DFT results

According to r²SCAN, Ti5MoC2N4 (P-3m1, no. 164) has a conventional cell volume of 116.6 Å³ and a number of atoms in the cell of 12.